formula & symmetry & functional & average volume per atom [Å³/atom] \\
\hline
KNiH3 & P63/mmc & r2SCAN+rVV10 & 12.3 \\